First-principles data

With r²SCAN, we obtain for Au₃Al₂ (space group Pnma) a ratio of absorption cross-section to particle volume for a small sphere suspended in water at wavelengths of 400 to 700 nm of 14 μm²/μm³ and a ratio of absorption cross-section to particle volume for a small sphere suspended in water at wavelengths of 700 to 1350 nm of 3.2 μm²/μm³.

With r2SCAN+rVV10, we obtain for La₅NiTe₂ (space group Pbam) a G of 23.5 GPa, a Young's modulus E of 60.9 GPa, a ν of 0.29, a theoretical density of 6.92 g/cc, a bulk modulus (K) of 47.7 GPa and a universal elastic anisotropy index of 1.2.

Calculations on La₈C₃N (space group P6₃mc) with r²SCAN yield a net magnetization of 0.00 μ_B/atom.

Calculations on a Mn atom occupying a Ni lattice site in RhPt₉Ni₂ (space group P4/mmm) (sublattice concentration 1/8) with MS1 yield an electronic DOS in a window of about ±0.4 eV centered on the Fermi energy of 1.138 states/eV per atom, a spin polarization near E_F of -13.74 %, a M_tot per cell of 20.68 μB and a maximum local spin moment of 3.981 μB.

Calculations on BaSr(SeO4)2 (space group R-3) with r²SCAN yield a frequency of the highest polar LO mode of 909 cm^-1.

With HSE06 + SOC, we obtain for Al₈C₃N₄ (space group R3̄m) a Seebeck tensor component S_aa at room temperature without doping of -4 uV/K, a Seebeck tensor component S_aa at 600 K without doping of -10 uV/K and a Seebeck tensor component S_aa at 900 K without doping of -16 uV/K.

With r2SCAN+rVV10, we obtain for the (100) surface plane of Rb₅GeP₃ (space group Pnma) (outermost layer Rb, subsurface Rb and P) an azimuthally averaged tensile surface stress of 0.5 N/m.

Calculations on Ba₂PoF₂ (space group I4/mmm) with r2SCAN+rVV10 yield a barium 5p occupation number per atom of 6.0, an occupied Ba 5p band centre relative to the VBM of -12.85 eV, a polonium 6p occupation number per atom of 5.3, an occupied Po 6p band centre relative to the VBM of -1.08 eV, a fluorine 2p occupation number per atom of 5.7 and an occupied F 2p band centre relative to the VBM of -5.41 eV.

With r2SCAN and r2SCAN+rVV10, we obtain for SrCuPS₄ (space group I4̄) a high-frequency dielectric constant of 5.24, an ionic contribution to the dielectric constant of 5.03, a real part of the refractive index of 2.29, a birefringence Δn of 0.173, a reflectivity below the band gap of 0.154 and an electronic contribution to the polarizability of 23.5 Å³ per formula unit.

With r²SCAN, we obtain for kotoite-type cadmium orthoborate a Cd a-axis RMS displacement at 298 K of 0.087 Å, an rms displacement of Cd along the b axis at 298 K of 0.083 Å, a root mean square atomic displacement (Cd, ∥ c, 298 K) of 0.102 Å, a B a-axis RMS displacement at 298 K of 0.073 Å, an rms displacement of B along the b axis at 298 K of 0.081 Å and a root mean square atomic displacement (B, ∥ c, 298 K) of 0.083 Å.

With HSE06, we obtain for CsNaCd₂P₂ (space group P4mm) (at the lattice parameters of CsNaMg₂P₂) a calculated smallest valence-to-conduction band gap at the same k-point of 0.982 eV.

With r2SCAN+rVV10, we obtain for PtBi₃Te (space group P2₁/m) a DOS(E_F) of 0.29 per eV per atom.

With r²SCAN, we obtain for Sr₅CaMg₆ (space group Immm) an orbital-resolved DOS at E_F for Sr 4d (eV⁻¹ per Sr atom) of 1.06 and an orbital-resolved DOS at E_F for Ca 3d (eV⁻¹ per Ca atom) of 0.74.

With LDA, we obtain for InTaO₄ (indium tantalate) (space group Cmmm) a theoretical density of 8.28 g/cc and an energy relative to the most stable decomposition products of 50 meV per atom.

With r2SCAN+rVV10, we obtain for Ca3Rh2Bi4 (space group C2/m) an interband ε_2 at 0.5 eV of 43, an interband ε_2 at 0.75 eV of 38, an interband ε_2 at 1 eV of 32, an interband ε_2 at 1.25 eV of 26, an interband ε_2 at 1.5 eV of 20 and an interband ε_2 at 2 eV of 13.

With r2SCAN+rVV10, we obtain for RbHfH₂Cl₈ (space group P1̄) a ΔE_f of -1.47 eV atom⁻¹.